| Crystal | Symmetry | Method | Volume of the conventional unit cell (6 atoms) [Å³] |
|---|---|---|---|
| LuRh3B2 | P6/mmm | SevenNet-0 (machine-learned potential) | 78.89 |